Calculated properties

When monoclinic Na3Ce2YS6 (C2/m) is calculated with r2SCAN meta-GGA, the valence-band effective DOS at room temperature is 1.3e+21 cm⁻³, the ΔE to next VB (same spin) is 0.00 eV and the splitting between the highest spin-up and highest spin-down valence states is 2.05 eV.